Computed values

Crystal  Space group  Functional  E_form [eV atom⁻¹]
PtAlCrSe4  Imma  r²SCAN+rVV10  -0.62